DFT results

Compound  Space group  Method  Result
Sn2P2Se6  Pc  r2SCAN+rVV10 and r2SCAN  electron Fröhlich coupling constant 1.80; electron polaron binding energy 28 meV; electron effective mass including polaronic renormalisation 0.87 m_0; hole Fröhlich coupling constant 2.06; h⁺ polaron binding energy 32 meV; hole polaron effective mass 1.2 m_0
calcium niobium oxide CaNb2O4  Pbcm  r2SCAN  electron Fröhlich coupling constant 0.735; electron polaron binding energy 42 meV; electron effective mass including polaronic renormalisation 1.2 m_0; hole Fröhlich coupling constant 0.627; h⁺ polaron binding energy 36 meV; hole polaron effective mass 0.76 m_0
CaBa2C6O6N6  R-3  r2SCAN  electron Fröhlich coupling constant 6.05; hole Fröhlich coupling constant 10.8; mean LO phonon frequency ω_LO 43 meV
Y4O4Se3  Amm2  r2SCAN  electron Fröhlich coupling constant 1.34; electron polaron binding energy 52 meV; electron effective mass including polaronic renormalisation 0.31 m_0; hole Fröhlich coupling constant 1.72; h⁺ polaron binding energy 63 meV; hole polaron effective mass 0.99 m_0
intermetallic TiAuIn  F-43m  r2SCAN  electron Fröhlich coupling constant 0.122; electron polaron binding energy 3.1 meV; electron effective mass including polaronic renormalisation 0.71 m_0; hole Fröhlich coupling constant 0.206; h⁺ polaron binding energy 5.3 meV; mean LO phonon frequency ω_LO 26 meV
CdCu2SiS4  Pmn21  r2SCAN  electron Fröhlich coupling constant 0.409; electron polaron binding energy 14 meV; electron effective mass including polaronic renormalisation 0.25 m_0; hole Fröhlich coupling constant 0.850; h⁺ polaron binding energy 29 meV; hole polaron effective mass 1.1 m_0
low-temperature monoclinic barium bismuthate  P21/c  r2SCAN  electron Fröhlich coupling constant 0.824; electron polaron binding energy 38 meV; electron effective mass including polaronic renormalisation 0.29 m_0; mean LO phonon frequency ω_LO 45 meV
barium zinc fluoride Ba4Zn3F14  P-62m  r2SCAN  electron Fröhlich coupling constant 4.81; electron polaron binding energy 196 meV; electron effective mass including polaronic renormalisation 2.1 m_0; hole Fröhlich coupling constant 41.9; mean LO phonon frequency ω_LO 38 meV
intermetallic Zr3Ni4Bi4  I-42m  r2SCAN  electron Fröhlich coupling constant 0.149; electron polaron binding energy 4.2 meV; electron effective mass including polaronic renormalisation 0.65 m_0; hole Fröhlich coupling constant 0.166; h⁺ polaron binding energy 4.7 meV; hole polaron effective mass 0.68 m_0
LuGaO3  P63cm  r2SCAN  electron Fröhlich coupling constant 1.43; electron polaron binding energy 105 meV; electron effective mass including polaronic renormalisation 0.48 m_0; mean LO phonon frequency ω_LO 72 meV
intermetallic BaSrSn  Pnma  r2SCAN  electron Fröhlich coupling constant 0.445; electron polaron binding energy 6.1 meV; electron effective mass including polaronic renormalisation 0.31 m_0; hole Fröhlich coupling constant 0.528; h⁺ polaron binding energy 7.2 meV; hole polaron effective mass 0.40 m_0
Rb2Se2O7  C2/c  r2SCAN  electron Fröhlich coupling constant 4.73; electron polaron binding energy 145 meV; electron effective mass including polaronic renormalisation 2.5 m_0; hole Fröhlich coupling constant 26.2; mean LO phonon frequency ω_LO 29 meV